At the HSE06 hybrid DFT level, Mg on In's site in Bi4In2S9 (space group P-3c1) shows a (0/-) defect level above the top of the valence band of 0.00 eV and a (0/-) defect level below the bottom of the conduction band of 1.26 eV. According to r²SCAN with HSE06 band edges, interstitial H in Sc2Se3 (space group Fddd) has a (+/-) defect level above the top of the valence band of 1.19 eV and a (+/-) defect level below the bottom of the conduction band of 0.27 eV. According to r²SCAN+rVV10 with HSE06 band edges, Te on Hg's site in Hg2ZnTe3 (space group Cc) (site 4a at 0 0.08 0) has a (2+/+) defect level above the top of the valence band of 0.04 eV, a (2+/+) defect level below the bottom of the conduction band of 0.62 eV, a (+/0) defect level above the top of the valence band of 0.27 eV and a (+/0) defect level below the bottom of the conduction band of 0.39 eV. According to HSE06 hybrid DFT, Mg on the Hf site neighboring F on the O site in o-HfO2 (space group #29) has a (-/3-) defect level above the top of the valence band of 5.77 eV and a (-/3-) defect level below the bottom of the conduction band of 0.31 eV. At the r²SCAN+rVV10 with HSE06 band edges level, K on the Ba site in Ba2MgBiSb (space group #36) (crystallographic site 4a located at 0, 0.2, 0.32) shows a (0/-) defect level above the top of the valence band of 0.02 eV and a (0/-) defect level below the bottom of the conduction band of 1.17 eV. At the r²SCAN with HSE06 band edges level, La on Ca's site in CaZn3O4 (space group Cm) (remark: further charges may be stable) shows a (+/0) defect level above the top of the valence band of 2.98 eV and a (+/0) defect level below the bottom of the conduction band of 0.04 eV. According to r²SCAN+rVV10 with HSE06 band edges, a Sr-on-Th antisite in SrThBr6 (space group #51) (remark: further charges may be stable) has a (-/2-) defect level above the top of the valence band of 1.15 eV and a (-/2-) defect level below the bottom of the conduction band of 2.66 eV. According to HSE06 hybrid DFT, N on the O site in sanbornite (BaSi2O5) (Wyckoff position 4c at (0.34, 0.25, 0.04)) (remark: further charges may be stable) has a (0/-) defect level above the top of the valence band of 2.50 eV and a (0/-) defect level below the bottom of the conduction band of 4.11 eV. At the r²SCAN+rVV10 with HSE06 band edges level, Nb on the Hf site in Ba2HfSe2S2 (space group #139) (remark: further charges may be stable) shows a (+/0) defect level above the top of the valence band of 0.85 eV and a (+/0) defect level below the bottom of the conduction band of 0.55 eV. According to DD-RSH-CAM, a vacancy on the O sublattice in BaSrO2 (space group #166) (remark: further charges may be stable) has a (2+/+) defect level above the top of the valence band of 3.44 eV, a (2+/+) defect level below the bottom of the conduction band of 1.94 eV, a (+/0) defect level above the top of the valence band of 4.88 eV and a (+/0) defect level below the bottom of the conduction band of 0.50 eV. At the DD-RSH-CAM level, a Ge-on-Mg antisite in Mg2GeS4 (space group #62) (crystallographic site 4a located at 0, 0, 0) (remark: further charges may be stable) shows a (2+/+) defect level above the top of the valence band of 1.44 eV, a (2+/+) defect level below the bottom of the conduction band of 2.82 eV, a (+/0) defect level above the top of the valence band of 1.68 eV and a (+/0) defect level below the bottom of the conduction band of 2.58 eV. At the HSE06 hybrid DFT level, Al vacancy in zinc-blende AlP (space group F-43m) shows a (3+/+) defect level above the top of the valence band of 0.77 eV, a (3+/+) defect level below the bottom of the conduction band of 1.52 eV, a (+/-) defect level above the top of the valence band of 1.33 eV, a (+/-) defect level below the bottom of the conduction band of 0.96 eV, a (-/2-) defect level above the top of the valence band of 1.50 eV and a (-/2-) defect level below the bottom of the conduction band of 0.79 eV. According to r²SCAN+rVV10 with HSE06 band edges, interstitial Se in HgCd3Se4 (space group #31) has a (2+/+) defect level above the top of the valence band of 0.19 eV, a (2+/+) defect level below the bottom of the conduction band of 0.95 eV, a (+/0) defect level above the top of the valence band of 0.36 eV and a (+/0) defect level below the bottom of the conduction band of 0.78 eV. At the r²SCAN+rVV10 with HSE06 band edges level, P on Si's site in AgCuCdSiTe4 (space group I-4) shows a (+/0) defect level above the top of the valence band of 0.58 eV, a (+/0) defect level below the bottom of the conduction band of 0.58 eV, a (0/-) defect level above the top of the valence band of 0.97 eV and a (0/-) defect level below the bottom of the conduction band of 0.20 eV. At the r²SCAN with HSE06 band edges level, a vacancy on the Sn sublattice in MgSn2O5 (space group #63) (remark: further charges may be stable) shows a (+/0) defect level above the top of the valence band of 1.40 eV, a (+/0) defect level below the bottom of the conduction band of 2.20 eV, a (0/-) defect level above the top of the valence band of 2.21 eV, a (0/-) defect level below the bottom of the conduction band of 1.39 eV, a (-/2-) defect level above the top of the valence band of 2.59 eV and a (-/2-) defect level below the bottom of the conduction band of 1.01 eV. At the HSE06 hybrid DFT level, C on the O site in Hg2P2O7·2H2O (space group #2) (crystallographic site 2i, (x, y, z) = (0.16, 0.76, 0.02)) (remark: further charges may be stable) shows a (2+/0) defect level above the top of the valence band of 1.81 eV, a (2+/0) defect level below the bottom of the conduction band of 1.96 eV, a (0/2-) defect level above the top of the valence band of 2.69 eV and a (0/2-) defect level below the bottom of the conduction band of 1.08 eV. According to r²SCAN with HSE06 band edges, interstitial vanadium in Mg2VN3 (space group #36) (remark: further charges may be stable) has a (4+/3+) defect level above the top of the valence band of 0.63 eV, a (4+/3+) defect level below the bottom of the conduction band of 2.43 eV, a (3+/2+) defect level above the top of the valence band of 1.31 eV, a (3+/2+) defect level below the bottom of the conduction band of 1.74 eV, a (2+/+) defect level above the top of the valence band of 1.74 eV and a (2+/+) defect level below the bottom of the conduction band of 1.31 eV. At the r²SCAN+rVV10 with HSE06 band edges level, I on the Te site in Al2Te5 (space group #12) (crystallographic site 4i, (x, y, z) = (0.41, 0, 0.12)) (remark: further charges may be stable) shows a (+/-) defect level above the top of the valence band of 1.11 eV and a (+/-) defect level below the bottom of the conduction band of 0.31 eV. At the r2SCAN meta-GGA level, Cl on the O site in cubic Y2O3 shows a (+/0) defect level above the top of the valence band of 4.10 eV and a (0/-) defect level above the top of the valence band of 4.37 eV. At the DD-RSH-CAM level, interstitial H in CaSnO3 (space group Pnma) shows a (+/0) defect level above the top of the valence band of 5.47 eV and a (+/0) defect level below the bottom of the conduction band of 0.02 eV. At the HSE06 hybrid DFT level, a vacancy on the O sublattice in NdGa3(BO3)4 (space group #155) (on the 18f position with (x, y, z) = (0.03, 0.22, 0.19)) (remark: 4f levels left out) shows a (2+/0) defect level above the top of the valence band of 3.85 eV, a (2+/0) defect level below the bottom of the conduction band of 2.79 eV, a (0/2-) defect level above the top of the valence band of 5.22 eV and a (0/2-) defect level below the bottom of the conduction band of 1.42 eV. At the r²SCAN+rVV10 with HSE06 band edges level, In on Cd's site in MgCd3Se4 (space group P-43m) shows a (+/0) defect level above the top of the valence band of 2.01 eV and a (+/0) defect level below the bottom of the conduction band of 0.02 eV. According to HSE06 hybrid DFT, Zr vacancy in perovskite CaZrS3 (space group Pnma) has a (4+/2+) defect level above the top of the valence band of 0.54 eV, a (4+/2+) defect level below the bottom of the conduction band of 1.49 eV, a (2+/0) defect level above the top of the valence band of 0.63 eV, a (2+/0) defect level below the bottom of the conduction band of 1.40 eV, a (0/4-) defect level above the top of the valence band of 1.22 eV and a (0/4-) defect level below the bottom of the conduction band of 0.81 eV. At the DD-RSH-CAM level, Mg on Dy's site in monoclinic Dy2O3 (space group C2/m) (site 4i at 0.47 0 0.19) (remark: 4f levels left out) shows a (+/0) defect level above the top of the valence band of 1.65 eV, a (+/0) defect level below the bottom of the conduction band of 5.18 eV, a (0/-) defect level above the top of the valence band of 1.66 eV and a (0/-) defect level below the bottom of the conduction band of 5.16 eV. At the r²SCAN with HSE06 band edges level, P on the N site in Cs(NH3)NH2 (space group #62) (Wyckoff position 4c at (0.14, 0.25, 0.38)) shows a (+/0) defect level above the top of the valence band of 0.94 eV and a (+/0) defect level below the bottom of the conduction band of 2.99 eV. According to r²SCAN+rVV10 with HSE06 band edges, C on the Sb site in InAlSb2 (space group #122) has a (0/-) defect level above the top of the valence band of 0.03 eV and a (0/-) defect level below the bottom of the conduction band of 1.30 eV. According to HSE06 hybrid DFT, vanadium on the Al site in Al4SnO7 (space group #31) (Wyck. 4b, frac. coords. 0.24 0.67 0.01) has a (2+/+) defect level above the top of the valence band of 0.49 eV, a (2+/+) defect level below the bottom of the conduction band of 4.17 eV, a (+/0) defect level above the top of the valence band of 1.55 eV, a (+/0) defect level below the bottom of the conduction band of 3.12 eV, a (0/-) defect level above the top of the valence band of 4.31 eV and a (0/-) defect level below the bottom of the conduction band of 0.36 eV. At the r²SCAN+rVV10 with HSE06 band edges level, N on Se's site in Bi2Se2S (space group Pnma) (site 4c at 0.22 0.25 0.3) shows a (+/-) defect level above the top of the valence band of 0.23 eV and a (+/-) defect level below the bottom of the conduction band of 1.31 eV. At the HSE06 hybrid DFT level, S on Bi's site in BiPS4 (space group Ibca) (site 8e at 0 0.25 0.11) shows a (+/-) defect level above the top of the valence band of 0.72 eV and a (+/-) defect level below the bottom of the conduction band of 1.57 eV. At the r²SCAN with HSE06 band edges level, interstitial Ge in Hf3GeO8 (space group P-43m) shows a (-/2-) defect level above the top of the valence band of 4.19 eV and a (-/2-) defect level below the bottom of the conduction band of 1.91 eV. At the HSE06 hybrid DFT level, Al on Sn's site in TiSnO4 (space group Cm) (site 2a at 0.68 0 0.15) (remark: further charges may be stable) shows a (+/-) defect level above the top of the valence band of 0.53 eV and a (+/-) defect level below the bottom of the conduction band of 3.14 eV. According to HSE06 hybrid DFT, a S-on-Hg antisite in Mg3HgS4 (space group #31) has a (3+/2+) defect level above the top of the valence band of 0.03 eV, a (3+/2+) defect level below the bottom of the conduction band of 3.19 eV, a (2+/+) defect level above the top of the valence band of 0.48 eV, a (2+/+) defect level below the bottom of the conduction band of 2.74 eV, a (+/0) defect level above the top of the valence band of 0.86 eV and a (+/0) defect level below the bottom of the conduction band of 2.36 eV.